Computed values

thortveitite-type Ca2As2O7 (C2/m) was studied in HSE06, where its calculated least direct gap equals 5.75 eV. Within OFR2, CHf2N3Nb2 (Pmmm) is found to have a density of states within about 0.2 eV of the Fermi level of 0.384 states/eV per atom. GaLi2Mg (Fm-3m) was studied in vdW-DF-cx, where its calculated band gap equals 0.00 eV. Within r²SCAN+rVV10 with HSE06 band edges, F on Se's site in Ga2TeSe2 (I41md) (in the growth that favours it most) is found to have a formation energy with Fermi level at valence band top (charge +1) of 0.30 eV, a formation energy with Fermi level at valence band top (charge 0) of 1.84 eV and a formation energy with Fermi level at valence band top (charge -1) of 2.75 eV.